| Compound | Symmetry | Theory | Remark | Magnetic moment [μB/formula unit] |
|---|---|---|---|---|
| K2AlSi | P4/nmm | r2SCAN meta-GGA | - | 0.00 |
| Zr6Mn2Au | Immm | r2SCAN meta-GGA | - | 2.04 |
| Ta2Nb | Cmme | DFT (PBE) | - | 0.00 |
| zinc blende GeSi | F-43m | r2SCAN+rVV10 | - | 0.00 |
| Fe3Co3Si4 | C2/m | r2SCAN meta-GGA | - | 7.02 |
| YbFeF6 | R-3 | r2SCAN+U | - | 4.0 |
| Cu2S | P6_3/mmc | HSE06+D3 | - | 0.00 |
| ScFeO3 | R-3c | DFT (PBEsol) | another spin order may be lower | 1.0 |
| Na3Y(BO3)2 | P2_12_12_1 | r2SCAN meta-GGA | - | 0.00 |
| AgMg2InTe4 | I-42m | r2SCAN+rVV10 | - | 0.00 |
| FeNi4Pt4Au2 | R-3m | r2SCAN meta-GGA | the magnetic order is undecided | 7.62 |
| CuAl2O4 spinel | - | PBE+U | - | 1.00 |
| VNbC2 | P-6m2 | r2SCAN meta-GGA | another spin order may be lower | 1.32 |
| Mg3MnO4 | I4/mmm | r2SCAN+U | - | 0.00 |
| NaBaCe2(CO3)4F | P6_3/mmc | r2SCAN+U | - | 2.00 |
| EuI2F | P63/mmc | r2SCAN+rVV10 | - | 6.09 |
| FeB | Pnma | AM05 | - | 1.11 |
| CrIr2V3O12 | Cmmm | r2SCAN+U | - | 0.00 |
| LaCrC2 | Pnma | r2SCAN meta-GGA | - | 0.00 |
| La4CBiTe | Cmcm | r2SCAN+rVV10 | - | 0.00 |
| CoPd | Pmma | vdW-DF | - | 2.19 |
| ZrS2 | R-3m | r2SCAN+rVV10 | - | 0.00 |
| Rb2CdZnP2 | Pmm2 | r2SCAN meta-GGA | - | 0.00 |
| Co3Pd | P-6m2 | DFT (PBE) | - | 5.39 |